DFT-r2SCAN run on Zr2ScYN4 in #74 finished: cell volume V = 398.7 Å³, number of formula units Z = 4
WC run on AlN finished: cell volume = 42.06 Å³, number of formula units Z = 2, volume per atom = 10.52 Å³
DFT-r2SCAN run on IrMgLa in #189 finished: volume of the unit cell (9 atoms) = 202.1 Å³
DFT (LDA) run on ScGe2SbTe5 in #156 finished: unit cell volume (Z = 1) = 252.1 Å³, volume per atom = 28.02 Å³
DFT-r2SCAN run on ZnBaO2 in #152 finished: volume of the unit cell (Z = 3) = 202.0 Å³
r2SCAN+D3(BJ) run on WNbS2Se2 in #12 finished: volume of the conventional unit cell (24 atoms) = 482.6 Å³, volume per atom = 20.11 Å³
Stillinger-Weber (force field) run on CdZn2Te3 in C2221 finished: unit cell volume = 723.2 Å³, number of formula units Z = 4
DFT-r2SCAN run on Cr3Mo2C2 in #12 finished: cell volume V (14 atoms) = 146.9 Å³
PET-OMat-S (machine-learned potential) run on Al4Pt2RhRu in #99 finished: volume of the unit cell = 112.7 Å³, number of atoms in the cell = 8
DFT-PBEsol run on Au2Sr2PAs in #187 finished: unit cell volume = 139.9 Å³, number of formula units Z = 1, volume per atom = 23.32 Å³
N12 run on Au finished: unit cell volume = 69.46 Å³, number of atoms in the cell = 4, volume per atom = 17.36 Å³
PET-OMat-S (machine-learned potential) run on HfLi2O3 in #12 finished: conventional cell volume (24 atoms) = 247.8 Å³
DFT-PBE run on Fe3B in I-42m finished: unit cell volume (Z = 8) = 307.2 Å³, volume per atom = 9.600 Å³
DFT-r2SCAN run on MgTa2(BO3)4 in P-1 finished: unit cell volume = 197.8 Å³, number of formula units Z = 1, volume per atom = 10.41 Å³
SevenNet-l3i5 (machine-learned potential) run on RhCoRu6 in #200 finished: volume of the conventional unit cell = 109.7 Å³, number of formula units Z = 1
optPBE-vdW run on ordered Hf0.25Ti0.75N in #47 finished: conventional cell volume (8 atoms) = 82.37 Å³
PET-MAD-S 1.6 (machine-learned potential) run on Ga2Ag2STe3 in #5 finished: conventional cell volume (16 atoms) = 450.5 Å³
r2SCAN+rVV10 run on Ga4GeC4 in #186 finished: volume of the conventional unit cell (18 atoms) = 219.6 Å³
DFT-HSE06 run on Ag2GeTeO6 in #146 finished: unit cell volume (hexagonal axes, 30 atoms) = 390.0 Å³, volume per atom = 13.00 Å³
PET-OMat-S (machine-learned potential) run on Ag2Au6Mn in #12 finished: unit cell volume = 315.9 Å³, number of atoms in the cell = 18
r2SCAN+SOC run on Sn2Pd2Sr in #12 finished: conventional cell volume (Z = 2) = 238.8 Å³
r2SCAN+SOC run on AlW3Ta4 in #47 finished: volume of the conventional unit cell (8 atoms) = 134.4 Å³
PET-MAD-S 1.6 (machine-learned potential) run on CrLu2O6 in #121 finished: unit cell volume = 229.9 Å³, number of formula units Z = 2, volume per atom = 12.77 Å³
LAK run on Mg6Te5Se in C2/m finished: cell volume (24 atoms) = 624.8 Å³, volume per atom = 26.03 Å³
r2SCAN+D3(BJ) run on TaSeS in #8 finished: unit cell volume (Z = 8) = 502.7 Å³
DFT-PBEsol run on CsLiMoO4 in F-43m finished: unit cell volume (Z = 4) = 594.9 Å³
DFT-PBEsol run on Au4B4TeSSe6 in #1 finished: cell volume V = 294.8 Å³, number of formula units Z = 1, volume per atom = 18.42 Å³
vdW-DF2 run on MoTaN in #129 finished: unit cell volume = 79.75 Å³, number of formula units Z = 2
DFT-r2SCAN run on Sn2Pb3SeTe4 in #107 finished: volume of the conventional unit cell (20 atoms) = 663.1 Å³
rev-vdW-DF2 run on AgSb2AlSe5 in #156 finished: cell volume V (9 atoms) = 213.4 Å³
r2SCAN+rVV10 run on AgAc3SiSe7 in #173 finished: cell volume V (Z = 2) = 663.8 Å³, volume per atom = 27.66 Å³
optPBE-vdW run on SrSbAsO6 in #149 finished: conventional cell volume (Z = 1) = 126.2 Å³, volume per atom = 14.02 Å³